Computed values

Within r²SCAN, tetragonal Sc2MnAl (P4/mmm, #123) is found to have an E above hull of 37 meV/atom, an atomization energy per atom of 4.01 eV per atom, a density of states at the Fermi energy of 0.71 per eV per atom, a band value of the electronic specific heat coefficient of 6.72 mJ/(mol K²) and a crystallographic density D_x of 3.68 g/cm^3. tetragonal Ti2GeSi3 (P4/mmm, #123) was studied in PBEsol+DMFT, where its electronic specific heat coefficient C_el/T equals 12.324 mJ/(mol K²). Within r²SCAN, orthorhombic V2FePd6 (Fmmm, #69) is found to have an E above hull of 1 meV/atom, an atomization energy per atom of 4.56 eV per atom, a density of states at the Fermi energy of 0.55 per eV per atom, a band value of the electronic specific heat coefficient of 11.61 mJ/(mol K²) and a crystallographic density D_x of 10.2 g/cm^3. monoclinic BaErAgS3 (C2/m, #12) was studied in r²SCAN, where its vibrational entropy at 50 K equals 39.0 J/(mol K), its vibrational entropy at 100 K equals 93.6 J/(mol K), its vibrational entropy at 200 K equals 176.4 J/(mol K), its vibrational entropy at 298 K equals 231.0 J/(mol K), its vibrational entropy at 600 K equals 333.0 J/(mol K) and its vibrational entropy at 1000 K equals 408.6 J/(mol K). AuTiF6 (P-1) was studied in r2SCAN+U+rVV10, where its constant-volume heat capacity (Cv, 50 K) equals 45.6 J/(mol K), its constant-volume heat capacity (Cv, 100 K) equals 91.2 J/(mol K), its constant-volume heat capacity (Cv, 200 K) equals 142.4 J/(mol K), its constant-volume heat capacity (Cv, 298 K) equals 167.2 J/(mol K), its constant-volume heat capacity (Cv, 600 K) equals 189.6 J/(mol K) and its constant-volume heat capacity (Cv, 1000 K) equals 196.0 J/(mol K). SrPd2SnP (I4mm) (+1.2% biaxial strain in the (001) plane) was studied in PBEsol+DMFT, where its electronic specific heat coefficient C_el/T equals 4.040 mJ/(mol K²). Within r²SCAN, cubic PtSbS (P2_13, #198) is found to have a constant-volume heat capacity (Cv, 50 K) of 24.3 J/(mol K), a constant-volume heat capacity (Cv, 100 K) of 49.2 J/(mol K), a constant-volume heat capacity (Cv, 200 K) of 66.3 J/(mol K), a constant-volume heat capacity (Cv, 298 K) of 70.8 J/(mol K), a constant-volume heat capacity (Cv, 600 K) of 73.8 J/(mol K) and a constant-volume heat capacity (Cv, 1000 K) of 74.4 J/(mol K). Within r²SCAN, monoclinic Ag3F8 (P2_1/c, #14) is found to have a vibrational entropy at 50 K of 38 J/(mol K), a vibrational entropy at 100 K of 103 J/(mol K), a vibrational entropy at 200 K of 219 J/(mol K), a vibrational entropy at 298 K of 306 J/(mol K), a vibrational entropy at 600 K of 482 J/(mol K) and a vibrational entropy at 1000 K of 618 J/(mol K). Within PBEsol, rock-salt barium telluride (BaTe) (Fm-3m, #225) is found to have a linear CTE α_avg (300 K) of 14.70 ×10⁻⁶ K⁻¹, a mean Gruneisen parameter ⟨γ⟩ (300 K) of 1.455, a constant-pressure heat capacity at 300 K of 50.18 J/(mol K) and a S at 298.15 K of 100.06 J/(mol K). In experiments on it, the standard entropy is 99.6 J/(mol K) (298 K). Within PBEsol+DMFT, the trigonal CoAg2Cu3 (10-10) surface (P-3m1, #164) (4.6 Å film) is found to have an electronic specific heat coefficient C_el/T of 49.356 mJ/(mol K²). Within PBEsol+DMFT, Fe3In4 (C2/m) (at 4 GPa) is found to have an electronic specific heat coefficient C_el/T of 102.55 mJ/(mol K²). Within r²SCAN, amorphous Fe75B10P10Co5 alloy (remark: a learned potential made the glass) is found to have a phonon entropy S_ph (T = 300 K) of 3.20 k_B per atom and an E_ZPE of 44.2 meV/atom.